[r2SCAN+U shifted to the HSE06 gap] Ca5Mn8O24Sr3 [P4/mmm, no. 123]: refractive index at long wavelengths = 2.60, electronic permittivity = 6.74, refractive index at 589 nm = 2.96, birefringence at long wavelengths = 0.012, birefringence at 589 nm = 0.025, onset of direct absorption at 1 per μm = 2.44 eV
[r2SCAN shifted to the HSE06 gap] Ca2CrN4Zn [Pmn2_1, no. 31]: refractive index at long wavelengths = 2.63, electronic permittivity = 6.90, refractive index at 589 nm = 2.98, birefringence at long wavelengths = 0.197, birefringence at 589 nm = 0.492, onset of direct absorption at 1 per μm = 2.18 eV
[r2SCAN+rVV10 shifted to the HSE06 gap] AgOF2 [C2]: refractive index at long wavelengths = 1.74, electronic permittivity = 3.01, refractive index at 589 nm = 1.91, birefringence at long wavelengths = 0.433, birefringence at 589 nm = 0.639, onset of direct absorption at 1 per μm = 2.55 eV
[r2SCAN shifted to the HSE06 gap] α-potassium fluotantalate: refractive index at long wavelengths = 1.47, electronic permittivity = 2.16, refractive index at 589 nm = 1.48, birefringence at long wavelengths = 0.005, birefringence at 589 nm = 0.006, Abbe number = 81 [expt.: refractive index 1.414 (single crystal, at 589 nm, least principal value)]
[r2SCAN shifted to the HSE06 gap] CsF8K2Pa [I-4m2, no. 119]: refractive index at long wavelengths = 1.49, electronic permittivity = 2.21, refractive index at 589 nm = 1.50, birefringence at long wavelengths = 0.003, birefringence at 589 nm = 0.003, Abbe number = 63
[r2SCAN+U shifted to the HSE06 gap] AlCrF8Na2 [Cmmm, no. 65]: refractive index at long wavelengths = 1.41, electronic permittivity = 1.99, refractive index at 589 nm = 1.42, birefringence at long wavelengths = 0.043, birefringence at 589 nm = 0.046, Abbe number = 82
[r2SCAN+rVV10 shifted to the HSE06 gap] C4H6CdO2S4 [C2/c, no. 15]: refractive index at long wavelengths = 2.00, electronic permittivity = 4.01, refractive index at 589 nm = 2.08, birefringence at long wavelengths = 0.191, birefringence at 589 nm = 0.224, Abbe number = 17
[r2SCAN+rVV10 shifted to the HSE06 gap] CsHgSe3Y [Cmcm, no. 63]: refractive index at long wavelengths = 2.43, electronic permittivity = 5.88, refractive index at 589 nm = 2.63, birefringence at long wavelengths = 0.206, birefringence at 589 nm = 0.291, onset of direct absorption at 1 per μm = 2.46 eV
[r2SCAN shifted to the HSE06 gap] Cs2NbF7 [C2/c]: refractive index at long wavelengths = 1.55, electronic permittivity = 2.39, refractive index at 589 nm = 1.56, birefringence at long wavelengths = 0.031, birefringence at 589 nm = 0.032, Abbe number = 67
[r2SCAN shifted to the HSE06 gap] O6PdPt2Sr [Cmmm, no. 65]: refractive index at long wavelengths = 2.77, electronic permittivity = 7.65, refractive index at 589 nm = 3.11, birefringence at long wavelengths = 0.063, birefringence at 589 nm = 0.199, onset of direct absorption at 1 per μm = 1.85 eV
[r2SCAN shifted to the HSE06 gap] F4InNa [P3_1, no. 144]: refractive index at long wavelengths = 1.45, electronic permittivity = 2.11, refractive index at 589 nm = 1.46, birefringence at long wavelengths = 0.011, birefringence at 589 nm = 0.012, Abbe number = 77
[r2SCAN+U shifted to the HSE06 gap] Li4ScCrO6 [C2]: refractive index at long wavelengths = 2.26, electronic permittivity = 5.13, refractive index at 589 nm = 2.59, birefringence at long wavelengths = 0.292, birefringence at 589 nm = 0.534, onset of direct absorption at 1 per μm = 2.26 eV
[r2SCAN shifted to the HSE06 gap] CaMgP4Si2 [I-4, no. 82]: refractive index at long wavelengths = 2.91, electronic permittivity = 8.47, refractive index at 589 nm = 3.26, birefringence at long wavelengths = 0.123, birefringence at 589 nm = 0.084, onset of direct absorption at 1 per μm = 2.53 eV
[r2SCAN+rVV10 shifted to the HSE06 gap] C8H20Br4N2Pb [P21/c]: refractive index at long wavelengths = 1.81, electronic permittivity = 3.29, refractive index at 589 nm = 1.87, birefringence at long wavelengths = 0.035, birefringence at 589 nm = 0.052, Abbe number = 17